Formula  Space group  Theory  Remark  Result
Ca<sub>3</sub>Ga<sub>3</sub>N<sub>5</sub>  P-1, triclinic  r²SCAN  -  cell volume (22 atoms) 303.6 Å³
WMoS4  Pmma  GFN1-xTB (tight binding)  doubtful: it relaxed to a cell whose proportions differ from the given one's by over 8%  cell volume 207.9 Å³; number of formula units Z 2
PdAu<sub>5</sub>Cu<sub>4</sub>  Cmmm, orthorhombic  HSE  -  cell volume 301.5 Å³; number of atoms in the cell 20
W<sub>2</sub>Ni<sub>15</sub>GaSb<sub>2</sub>  R-3m, rhombohedral  r²SCAN  -  cell volume (hexagonal axes) 712.8 Å³; number of formula units Z 3
Tl<sub>2</sub>SnF<sub>2</sub>Br<sub>4</sub>  C2/m, monoclinic  rev-vdW-DF2  -  cell volume (18 atoms) 498.3 Å³
B1 LiCl  -  PET-OMAD-S (machine-learned potential)  -  cell volume 129.9 Å³; number of formula units Z 4
SrSnSO<sub>6</sub>  P312, trigonal  vdW-DF2  -  cell volume (9 atoms) 124.3 Å³
TbAgSn  P6<sub>3</sub>mc, hexagonal  r²SCAN  -  cell volume 142.8 Å³; number of atoms in the cell 6
Na<sub>5</sub>Mg<sub>7</sub>Ag<sub>2</sub>Sb<sub>7</sub>  Pm, monoclinic  r²SCAN  -  cell volume 540.3 Å³; number of atoms in the cell 21
Li<sub>4</sub>Cl<sub>3</sub>F  Pm-3m, cubic  GGA-PBEsol  -  cell volume (Z = 1) 116.7 Å³
red bronze KMo<sub>3</sub>O<sub>9</sub>  -  r2SCAN0  -  cell volume 705.6 Å³; number of formula units Z 4
wurtzite GaSb  -  LDA  -  cell volume (Z = 2) 111.1 Å³
Na2LiBiO4  P-6m2  SevenNet-l3i5 (machine-learned potential)  -  cell volume 112.1 Å³; number of atoms in the cell 8
NaLiMgSe<sub>2</sub>  I-4m2, tetragonal  HSE  -  cell volume (Z = 2) 232.3 Å³
La<sub>2</sub>GaN<sub>3</sub>  C2/c, monoclinic  r2SCANh  -  cell volume (48 atoms) 744.5 Å³
LaZn2  Imma  PET-OMAD-S (machine-learned potential)  doubtful: it relaxed to a cell whose proportions differ from the given one's by over 8%  cell volume (Z = 4) 242.2 Å³
LuCoGe<sub>3</sub>  Cmmm, orthorhombic  r²SCAN  -  cell volume 346.0 Å³; number of formula units Z 4
Sr3CdBr8  C222  r2SCAN+rVV10  -  cell volume (24 atoms) 900.0 Å³; volume per atom 37.50 Å³
CsTlAg<sub>2</sub>Br<sub>3</sub>Cl  P1, triclinic  GGA-PBEsol  -  cell volume 267.3 Å³; number of formula units Z 1
BaSrHfTiO<sub>6</sub>  F-43m, cubic  MACE-MPA-0 (machine-learned potential)  -  cell volume (40 atoms) 543.3 Å³
MgB<sub>2</sub>GeO<sub>6</sub>  R-3, rhombohedral  TM  -  cell volume (hexagonal axes, Z = 3) 261.6 Å³
Mg<sub>2</sub>CdSeS<sub>2</sub>  Cmc2<sub>1</sub>, orthorhombic  r2SCAN+rVV10  -  cell volume 584.9 Å³; number of formula units Z 4
KSmGeSe<sub>4</sub>  P2<sub>1</sub>, monoclinic  r2SCAN+rVV10  -  cell volume 399.3 Å³; number of formula units Z 2; volume per atom 28.52 Å³
Sc<sub>7</sub>TaW<sub>12</sub>O<sub>48</sub>  P1, triclinic  r²SCAN  -  cell volume 1251 Å³; number of formula units Z 1